Calculated properties

Ti₃HfC₂N₂ (I4/mmm) by GFN1-xTB (tight binding) => lowest zone-centre optic mode frequency (negative when imaginary) 179.3 cm^-1
Mg₃InN₃ (magnesium indium nitride) (P4/mmm) by LDA => lowest zone-centre optic mode frequency (negative when imaginary) 98.51 cm^-1
HfZrPtSe₆ (hafnium zirconium platinum selenide) (P3m1), +2.25% shear, axes [112̄0] and [11̄00] by r²SCAN+D3(BJ) => lowest zone-centre optic mode frequency (negative when imaginary) 19.32 cm^-1
Tl₂Au₂I₃Br₅ (P1), +1.5% (001) biaxial strain by rVV10 => lowest zone-centre optic mode frequency (negative when imaginary) 22.83 cm^-1
chalcopyrite GaAgS₂, -1.2% strain applied along the [110] axis by HSE06 => lowest zone-centre optic mode frequency (negative when imaginary) 39.80 cm^-1
Cu2Sb-type AlMnGe, -2% strain applied along the [001] axis by GGA-PBEsol => lowest zone-centre optic mode frequency (negative when imaginary) 123.0 cm^-1
Ca₃GeO₅ (P4̄3m) by LDA => lowest zone-centre optic mode frequency (negative when imaginary) 152.8 cm^-1, orientationally averaged electronic relative permittivity εr,∞ 3.682, n_avg (long-wavelength limit, mean over directions) 1.919, birefringence Δn (ne − no) 0.000
intermetallic Zr₂PdAl₂ (P4/mbm) by EAM (force field) => lowest zone-centre optic mode frequency (negative when imaginary) -37.31 cm^-1
YPt₃B (yttrium platinum boride) (P4mm) by GGA-PBEsol => lowest zone-centre optic mode frequency (negative when imaginary) 87.33 cm^-1, 300 K lattice-scattering resistivity in the basal plane 10.63 μΩ-cm, phonon-limited resistivity along the c axis at room temperature 8.644 μΩ-cm, electron-phonon coupling strength λ 0.150, mean free path of electrons at room temperature 23.91 nm
intermetallic PtAu₃ (C2/m), -2.4% (001) biaxial strain by SevenNet-l3i5 (machine-learned potential) => lowest zone-centre optic mode frequency (negative when imaginary) 54.65 cm^-1
CsMnInCl₆ (cesium manganese indium chloride) (P312) by GGA-PBEsol => lowest zone-centre optic mode frequency (negative when imaginary) 45.32 cm^-1
γ-MoC, +2% biaxial (0001) strain at constant perpendicular cell length by PET-OMAD-S (machine-learned potential) => lowest zone-centre optic mode frequency (negative when imaginary) 540.4 cm^-1
K₃BrI₂ (P3̄m1) by GGA-PBEsol => lowest zone-centre optic mode frequency (negative when imaginary) 43.43 cm^-1, orientationally averaged electronic relative permittivity εr,∞ 2.857, n_avg (long-wavelength limit, mean over directions) 1.690, birefringence Δn (ne − no) -0.005
Ag5Sn (C2), -3% biaxial strain in the (100) plane, other dimensions held by PET-MAD-S 1.6 (machine-learned potential) => lowest zone-centre optic mode frequency (negative when imaginary) 70.91 cm^-1
GaAl₂As₃ (gallium aluminum arsenide) (C222₁) by GGA-PBEsol => lowest zone-centre optic mode frequency (negative when imaginary) 72.85 cm^-1, orientationally averaged electronic relative permittivity εr,∞ 10.70, Tr(κL)/3 at room temperature 32.74 W m⁻¹ K⁻¹, isotopically pure lattice thermal conductivity κ_pure at room temperature, averaged over x, y and z 33.03 W m⁻¹ K⁻¹, n_avg (long-wavelength limit, mean over directions) 3.271
SnSi₅ (tin silicide) (I4̄m2) by GFN1-xTB (tight binding) => lowest zone-centre optic mode frequency (negative when imaginary) 66.50 cm^-1